First-principles data

Task: estimate the r2SCAN result for Y4PdGe8 (Pmm2).
Answer: width of hyperbolic range 0.00 eV and mean interband ε2 from 800 to 2500 nm 30

Task: estimate the r2SCAN result for ZrAg2Zn (F-43m).
Answer: reflectance (450 nm) 47 %, reflectance (550 nm) 48 %, reflectance (633 nm) 45 % and reflectance (650 nm) 46 %

Q: What does r²SCAN+rVV10 give for a film of AgIn5Se8(001) [P-42m] on BaCu2O2(001) [I41/amd]?
A: The work of separation is 0.899 J/m², the shortest distance across is 2.20 Å and the interface dipole is 0.918 eV.

Task: estimate the HSE06 result for C16H9N3O2 (Cc).
Answer: calculated band gap 2.99 eV

Q: What does HSE06 give for Sr3Bi4O9 (Cc)?
A: The net moment is 0.00 μB/atom.

Q: What does r2SCAN give for paired La-on-Y and Y-on-La antisites in LaY3S6 (P21/m) (charge: 0)?
A: The energy to exchange two nearby atoms is 0.52 eV.

Q: What does r²SCAN+rVV10 give for a film of WSi2(110) [I4/mmm] on InSe(0001) [R3m]?
A: The shortest distance across is 2.58 Å and the interface dipole is -0.177 eV.

Task: estimate the r²SCAN with spin–orbit coupling result for electrons in MgBe2Se3 (Cc).
Answer: highest power factor over relaxation time (300 K) 6.2 ×10¹⁰ W/(m K² s), highest power factor over relaxation time (600 K) 20 ×10¹⁰ W/(m K² s) and highest power factor over relaxation time (900 K) 36 ×10¹⁰ W/(m K² s)

Q: What does r2SCAN give for LaCuZnP2 (P3m1)?
A: The shear modulus is 40.0 GPa, the Young's modulus is 104 GPa, the Poisson ratio is 0.31, the density is 5.66 g/cm³, the hydrostatic bulk modulus is 90.0 GPa and the universal anisotropy index is 2.1.

Q: What does PBEsol give for Ti2WAl (Fm-3m) (remark: doubtful: the average over energy may be far from the value at the Fermi level itself, and can even change the other way)?
A: The density of states within about 0.4 eV of the Fermi level is 0.673 states/eV per atom.

Q: What does r²SCAN and r²SCAN+rVV10 give for epsilon-InSe (remark: signs depend on the cell's orientation)?
A: The Pockels coefficient (r22) is 3.17 pm/V.

Q: What does HSE06 give for a statistically disordered mixed crystal of Mg0.233Zn0.767SiAs2 (I-42d)?
A: The calculated band gap with spin-orbit coupling is 1.74 eV and the calculated gap bowing is -0.07 eV.